Simulation summary

When Bi₃SBr₇ (#156) is calculated with r²SCAN+rVV10, the exfoliation energy is 11.8 meV/Å^2, the exfoliation energy per atom is 62 meV per atom and the vacuum level shift ΔE_vac across the layer is 0.02 eV. We ran r²SCAN+rVV10 on NbOF₃ (#39) and found that its exfoliation energy is 23.3 meV/Å^2, its exfoliation energy per atom is 73 meV per atom, its E_exf (lower-energy stacking) is 24.1 meV/Å^2, its single-layer ionisation potential is 10.25 eV and its monolayer electron affinity is 6.88 eV. We ran optB86b-vdW on Sb₂Te₂S (#166) and found that its exfoliation energy is 23.2 meV/Å^2, its isolated-layer ionization energy IE (work function if metallic) is 5.132 eV, its net magnetic moment per unit area of a freestanding monolayer is 0 μB per nm², its computed difference between the minimum direct gap and the fundamental band gap of the freestanding monolayer is 0.27 eV and its computed Eg(monolayer) − Eg(bulk) is 0.76 eV. We ran r²SCAN+rVV10 on CuAuBr4 (C2/c) and found that its exfoliation energy is 12.8 meV/Å^2, its exfoliation energy per atom is 57 meV per atom and its E_exf (lower-energy stacking) is 16.5 meV/Å^2. When Mn₁₃(As₃O₆)₄(OH)₁₄ (#2) is calculated with r²SCAN+U+rVV10, the exfoliation energy is 10.3 meV/Å^2 and the exfoliation energy excluding the vdW contribution is 2.4 meV/Å^2. We ran r²SCAN+rVV10 on C₈H₈CoN₄O₂S₂ (#14) and found that its exfoliation energy is 13.8 meV/Å^2, its exfoliation energy per atom is 21 meV per atom, its single-layer ionisation potential is 4.93 eV, its monolayer electron affinity is 3.58 eV and its layer thickness d (between outermost atomic centres) is 6.44 Å. We ran r²SCAN+rVV10 on InSiS₃ (#12) and found that its exfoliation energy is 16.6 meV/Å^2, its exfoliation energy per atom is 35 meV per atom, its single-layer ionisation potential is 6.35 eV and its monolayer electron affinity is 4.32 eV. We ran r²SCAN+rVV10 on Sr₂IrGe (#160) and found that its exfoliation energy is 45.0 meV/Å^2, its exfoliation energy per atom is 178 meV per atom, its monolayer DOS at EF is 0.89 per eV per atom, its work function of the layer is 2.90 eV and its net moment μ_net of the free-standing layer is 0.30 μB per formula unit. When Li2MnBr6 (R-3) is calculated with r²SCAN+rVV10, the exfoliation energy is 13.3 meV/Å^2. When Bi₂S₃ (#166) is calculated with r²SCAN+rVV10, the exfoliation energy is 17.2 meV/Å^2, the exfoliation energy per atom is 48 meV per atom and the single-layer ionisation potential is 6.65 eV.